Simulation summary

crystal; space group; theory; result
B20 PtAl; P213; optPBE-vdW; volume of the conventional unit cell (Z = 4) 119.9 Å³
RuNbO4; Cmmm; MACE-MPA-0 (machine-learned potential); "volume of the conventional unit cell (12 atoms) 140.0 Å³; volume per atom 11.66 Å³"
Cr4Nb4CN3; #38; rSCAN; "volume of the conventional unit cell 271.7 Å³; number of formula units Z 2"
GaCa; #63; DFT-PBEsol; "volume of the conventional unit cell (8 atoms) 198.4 Å³; volume per atom 24.80 Å³"